* Li2TeO4 (space group R-3c): r²SCAN unit cell volume (hexagonal axes, 126 atoms) 1378 Å³, volume per atom 10.94 Å³